First-principles data

CdIn2Se4 (cadmium indium selenide) (space group C2) by DFT (PBE) -> unit-cell volume (14 atoms) 425.9 Å³, volume per atom 30.42 Å³
BiAs (space group R3m) by r2SCAN+rVV10 -> volume of the unit cell (hexagonal axes) 167.2 Å³, number of formula units Z 3
MgTe (magnesium telluride) (space group Pmmn) by DFT (PBEsol) -> unit cell volume 429.9 Å³, number of atoms in the cell 12
YPtIn5 (space group P4/mmm) by DFT (r2SCAN) -> cell volume V 163.4 Å³, number of formula units Z 1
LaSc2In3Te6 (space group Cm) by PET-OMat-S (machine-learned potential) -> volume of the unit cell (24 atoms) 808.8 Å³
MgCdIn (space group F-43m) by PET-OMat-S (machine-learned potential) -> cell volume V (Z = 4) 309.4 Å³
CdZn4SeTe4 (space group R3m) by HISS -> cell volume (hexagonal axes) 854.5 Å³, number of formula units Z 3
HfSiO4 (hafnium silicate) (space group C2/m) by DFT (PBEsol) -> volume of the unit cell 287.2 Å³, number of formula units Z 4
Y2O2Se (yttrium oxyselenide) (space group P-3m1) by DFT (r2SCAN) -> cell volume (5 atoms) 86.60 Å³
Cu4Zn3 (space group Immm) by PET-OMAD-S (machine-learned potential) -> cell volume V 169.8 Å³, number of atoms in the cell 14
Er3Fe5O12 (space group Ia-3d) by r2SCAN+U -> unit cell volume 1867 Å³, number of formula units Z 8, volume per atom 11.67 Å³
LaAu2CdGa2 (space group P-3m1) by DFT (r2SCAN) -> volume of the conventional unit cell 126.7 Å³, number of atoms in the cell 6
Si3O4F4 (space group I4/mcm) by DFT (r2SCAN) -> unit-cell volume 714.1 Å³, number of atoms in the cell 44
SmCr4Al8 (space group I4/mmm) by DFT (r2SCAN) -> unit cell volume (Z = 2) 426.7 Å³
Mo2Ru2CN3 (space group P3m1) by PET-OMAD-S (machine-learned potential) -> unit-cell volume 81.05 Å³, number of formula units Z 1, volume per atom 10.13 Å³
Rb2ZnH4 (space group I4/mmm) by DFT (r2SCAN) -> volume of the conventional unit cell 225.9 Å³, number of formula units Z 2